Formula	Space group	Theory	Remark	Result
SiTe	Cmc21, no. 36	optPBE-vdW	-	volume of the conventional unit cell 240.0 Å³; number of atoms in the cell 8
NbMo2S3Se3	P3m1, no. 156	GFN1-xTB (tight binding)	doubtful: it relaxed to a cell whose proportions differ from the given one's by over 8%	volume of the unit cell (9 atoms) 161.1 Å³
CuAlCl4	I-4, no. 82	vdW-DF3-opt2	-	unit cell volume (Z = 2) 277.5 Å³
rock salt InN	Fm-3m, no. 225	r²SCAN	-	cell volume 100.9 Å³; number of atoms in the cell 8
Pd3S4Br2	C2/m, no. 12	optB86b-vdW	-	unit cell volume (Z = 2) 381.4 Å³
Co2Ni3Si10	R-3m, no. 166	GGA-PBEsol	-	unit cell volume (hexagonal axes) 572.5 Å³; number of formula units Z 3; volume per atom 12.72 Å³
BaRhAs2	Fmm2, no. 42	r²SCAN	-	unit cell volume 777.9 Å³; number of formula units Z 8
CaSnO2F2	P21/c, no. 14	r2SCAN+rVV10	-	unit cell volume 160.4 Å³; number of formula units Z 2; volume per atom 13.37 Å³
SrCaIrPtSn4	Amm2, no. 38	HSE06	-	cell volume 374.9 Å³; number of formula units Z 2
PoSeS	P3m1	r2SCAN+rVV10	-	unit-cell volume 83.04 Å³; number of atoms in the cell 3
Nb2W5	R-3m, no. 166	AM05	-	cell volume (hexagonal axes) 335.8 Å³; number of atoms in the cell 21
antiperovskite Sr3SnO	Pm-3m	GGA-PBEsol	-	unit cell volume 132.6 Å³; number of formula units Z 1; volume per atom 26.53 Å³
BaAgZn2	R-3m, no. 166	LDA+SOC	-	cell volume (hexagonal axes, Z = 3) 281.9 Å³
AgIrPt4Al8	P2/m, no. 10	HSE03	-	unit cell volume 217.0 Å³; number of atoms in the cell 14
CaAg2In	P4/mmm, no. 123	PET-OMAD-S (machine-learned potential)	-	unit cell volume (Z = 1) 85.60 Å³
InGaSb2	P3m1, no. 156	PET-OMAD-S+D3(BJ) (machine-learned potential)	-	unit cell volume 243.0 Å³; number of formula units Z 2
NiCu	I41/amd	EAM (force field)	-	cell volume V 92.63 Å³; number of formula units Z 4
La2MgMnO6	R-3, no. 148	r2SCAN+U	-	volume of the conventional unit cell (hexagonal axes) 350.1 Å³; number of formula units Z 3
Cu2MoSe4	I-42m, no. 121	r²SCAN	-	cell volume (14 atoms) 342.6 Å³
Cs2AuInCl6	Pmn21, no. 31	GGA-PBE	-	unit cell volume (Z = 2) 670.7 Å³
RhSiTe	P21/c, no. 14	r2SCAN+rVV10	-	volume of the unit cell 229.2 Å³; number of formula units Z 4
CrPt3Si2	P-62m, no. 189	r²SCAN	-	cell volume (18 atoms) 263.5 Å³
Mg2CdO3	Cmcm, no. 63	GGA-PBEsol	-	unit cell volume (Z = 4) 259.6 Å³
ZrCu4Ga2Al6	Immm, no. 71	GGA-PBE	-	conventional cell volume (Z = 2) 388.7 Å³
ZnCdGeSiAs4	I-4, no. 82	HSE06	-	cell volume V (16 atoms) 374.8 Å³; volume per atom 23.43 Å³
InGaO3	Cm	SevenNet-0 (machine-learned potential)	-	unit cell volume 254.9 Å³; number of formula units Z 4; volume per atom 12.74 Å³
double perovskite Ba2ScNbO6	-	LDA	-	conventional cell volume 535.6 Å³; number of atoms in the cell 40; volume per atom 13.39 Å³
Au2GeO3	Imm2, no. 44	MACE-MPA-0 (machine-learned potential)	-	unit cell volume (12 atoms) 191.1 Å³
Sr3Cu4Al2	C2/m	r²SCAN	-	conventional cell volume 410.6 Å³; number of formula units Z 2; volume per atom 22.81 Å³
Li2La3I5	P-3m1, no. 164	r2SCAN+rVV10	-	conventional cell volume (10 atoms) 300.2 Å³
YGaGe	P3m1, no. 156	r²SCAN	-	conventional cell volume 63.09 Å³; number of formula units Z 1; volume per atom 21.03 Å³
Ca2FeIr5B2	P4/mbm, no. 127	r²SCAN	-	volume of the unit cell 277.2 Å³; number of formula units Z 2